Computed values

Within Boltzmann equation in PET-MAD, on a structure that the potential relaxed and DFT didn't, with Sb's mass set to 180.9, MgSb2O6 (P42/mnm) (temperature: 300, mass of: Sb, mass: 180.9) is found to have a mean phonon thermal conductivity at 300 K from ML-potential Boltzmann transport with mass substitution on one element of 26.55 W/(m·K), a phonon thermal conductivity κph in the best heat-conducting direction at 300 K with the mass of one atomic species altered (Boltzmann transport, machine learning interatomic potential) of 28.33 W/(m·K), a lowest directional κL at 300 K from the phonon Boltzmann transport equation using a machine-learning interatomic potential, with one element's mass modified of 25.66 W/(m·K), a ratio of κph along the most conductive direction to that along the least conductive at 300 K with one element assigned a different mass (Boltzmann transport, ML force field) of 1.10, a MLIP-BTE mean phonon thermal conductivity κph at 300 K with no isotopic disorder and the atomic mass of one element replaced of 26.96 W/(m·K) and an average phonon linewidth-to-frequency ratio at 300 K from the Boltzmann transport equation using a machine-learned potential with the mass of one element altered of 0.81 %.